Computed values

crystal & space group & case & method & remark & result & experiment \\
\hline
CdZn3Se3Te & Cm & -1.5% uniaxial strain along [001] & HSE & - & maximum distance from Te to its first-shell neighbors 2.737 Å; mean transverse normal strain 0.439 % & - \\
In₃NaS₅ & Pbam & - & r²SCAN & - & convex hull distance ΔE_hull 3 meV per atom; E_coh per atom 3.47 eV per atom; mass per unit volume 4.52 g/cm3 & - \\
Sc2Co3Ru & P63/mmc & - & r²SCAN & - & mass per unit volume 7.10 g/cm3 & - \\
DyGe₂Pt₂ & I4/mmm & - & r²SCAN & - & partial DOS of Dy 5d states at E_F per eV and Dy atom 0.62; partial DOS of Pt 5d states at E_F per eV and Pt atom 0.42; partial DOS of Ge 4s states at E_F per eV and Ge atom 0.053; partial DOS of Ge 4p states at E_F per eV and Ge atom 0.30 & - \\
CdCl₃Cs₂F & Immm & - & r2SCAN+rVV10 & - & V/N 29 Å^3/atom & - \\
AsCsLi₂ & Pmmn & - & r2SCAN+rVV10 shifted to the HSE06 gap & - & a-axis refractive index at 589 nm 2.62; index of refraction along b at a wavelength of 589 nm 2.97; refractive index along the c axis at 589 nm 2.98 & - \\
CdInSbTe & R3m & at 600 K & r2SCAN+rVV10 & - & frequency at 50% cumulative lattice thermal conductivity 27 cm^-1; frequency at 90% cumulative lattice thermal conductivity 64 cm^-1 & - \\
Ca₂SnO₄(010) (Pbam)/LaGaO₃(110) (Pnma) interface & - & - & r2SCAN+rVV10 & - & work of separation 1.79 J/m^2; minimum atom–atom distance between film and substrate 1.95 Å; interface dipole potential step ΔV -1.34 eV & - \\
AgSn & Cmcm & - & r2SCAN+D3(BJ)-ATM & - & mean density of states in a window of roughly ±0.2 eV centred on E_F 0.360 states/eV per atom; avg. Fermi velocity v_F 10.42 10⁵ m/s & - \\
N₆NbTi₅ & C2/m & - & r²SCAN & - & VLT (10 nm film) 63 %; width of the hyperbolic region 0.00 eV; mean imaginary dielectric constant ε₂ due to interband transitions at wavelengths of 800 to 2500 nm 22 & - \\
CoLiSe₃Ti & P2₁/m & - & r2SCAN shifted to the HSE06 gap & - & calculated absorption edge offset above E_g 0.05 eV; threshold energy for direct absorption of 10 per micrometer 1.03 eV; direct absorption coefficient at 589 nm 31 per μm; ideal PCE at 0.5 μm absorber thickness (direct transitions only) 25.0 % & - \\
Fm-3m ScAs(100) on Fd-3m Fe3O4(100) & - & - & r2SCAN+rVV10 & - & work of separation 0.97 J/m^2; minimum atom–atom distance between film and substrate 2.63 Å; Φ(ScAs) − Φ(Fe₃O₄) 0.42 eV & - \\
ordered In₀.₇₅Al₀.₂₅P & I-42m & -2.4% biaxial strain in the (100) plane & PET-OMAD-S (machine-learned potential) & - & V/N 24 Å^3/atom & - \\
I-42d CdSnAs2(110) on F-43m GaSb(110) & - & - & HSE & not checked against measurements & band offset VBM(CdSnAs₂) − VBM(GaSb) -0.53 eV; band offset CBM(CdSnAs₂) − CBM(GaSb) -0.99 eV & - \\
thallous arsenate (Tl₃AsO₄) & P6₃ & holes & HSE06 with spin–orbit coupling & - & (S²σ/τ)_max at T = 300 K 14 ×10¹⁰ W/(m K² s); (S²σ/τ)_max at T = 600 K 24 ×10¹⁰ W/(m K² s); (S²σ/τ)_max at T = 900 K 31 ×10¹⁰ W/(m K² s) & - \\
NaRuS2 & P-3m1 & - & HSE & - & V/N 18 Å^3/atom & - \\
FeMo₂Pt & P4/mmm & - & r²SCAN & - & ρλ along the worst axis 11.0 ×10⁻¹⁶ Ω m² & - \\
BaS₅Sn₂ & Pccn & at 300 K & r2SCAN+rVV10 & - & frequency at 50% cumulative lattice thermal conductivity 36 cm^-1; frequency at 90% cumulative lattice thermal conductivity 129 cm^-1 & - \\
O₁₃P₃Sb₃ & P2₁/m & - & HSE & - & calculated E_g (direct) 2.45 eV; calculated E_gap with SO coupling 2.43 eV; calculated min. direct gap (incl. SOC) 2.43 eV & - \\
BaTe & P63/mmc & - & r2SCAN+rVV10 & - & E_f -2.0 eV per atom & BaTe (Fm-3m): formation enthalpy -269.6 kJ/mol \\
orthorhombic calcium bismuth tantalate & - & missing Ca atom & r2SCAN with HSE06 band edges & - & 300 K emission peak width (FWHM) for capture of a CBM electron by the -1 charge state 0.70 eV & - \\
AlIr₂Zr & I4/mmm & 193Ir Mössbauer spectrum & r²SCAN & - & Ir Mössbauer shift δ (w.r.t. Ir metal) 0.29 mm/s & - \\
Al₄GePt₃Y₂ & P-4m2 & - & r²SCAN & - & partial DOS of Y 4d states at E_F per eV and Y atom 0.87; partial DOS of Pt 5d states at E_F per eV and Pt atom 0.23; partial DOS of Al 3p states at E_F per eV and Al atom 0.43; partial DOS of Ge 4s states at E_F per eV and Ge atom 0.031; partial DOS of Ge 4p states at E_F per eV and Ge atom 0.19 & - \\
BeCu₂SiTe₄ & I-42m & missing Be atom, in the growth that favours it most & r2SCAN+rVV10 with HSE06 band edges & - & ΔH_f (E_F = E_VBM + E_g/2) 0.17 eV & - \\
InV₃ & P4/mmm & - & HISS & - & calculated band gap E_g 0.0 eV & InV3 (A15, Pm-3n): band gap 0 eV (a metal, no gap) \\
Be₂HgTe₃ & Imm2 & - & r²SCAN & - & mass per unit volume 6.35 g/cm3; energy relative to competing phases 29 meV per atom; E_coh per atom 2.83 eV per atom & - \\
TiMnCo6 & P4/mmm & - & PBEsol+DMFT & - & largest long-lived d-shell local moment in the paramagnetic state 1.229 Bohr magnetons; largest unscreened (instantaneous) d-shell local moment 2.376 Bohr magnetons; ratio of the quasiparticle effective mass to the band mass 1.829 & - \\
orthorhombic neptunium & - & - & r²SCAN & - & Np 6d electron count per atom (filled states) 2.4; centroid of the occupied Np 6d PDOS (E_F = 0) -2.53 eV; Np 5f electron count per atom (filled states) 4.3; centroid of the occupied Np 5f PDOS (E_F = 0) -1.21 eV & - \\
Al₂Li₃ (10-11) & R-3m & Li termination above Al & r²SCAN & - & vacuum work function 3.2 eV & - \\
RbTlAg2Cl6 & R3 & - & HSE & - & calculated E_g (direct) 1.85 eV; calculated E_gap with SO coupling 1.81 eV; calculated min. direct gap (incl. SOC) 1.84 eV & - \\
LaIrIn2 & Cmcm & (010) surface, ending in La over 2 In & r²SCAN & - & change in distance of the outermost La atoms from the slab midplane on relaxation -0.21 Å & - \\
Pd₈Si & P-31m & - & r²SCAN & - & mass per unit volume 11.15 g/cm3; energy relative to competing phases 85 meV per atom; E_coh per atom 4.35 eV per atom; DOS at the Fermi level 1.21 per eV per atom & - \\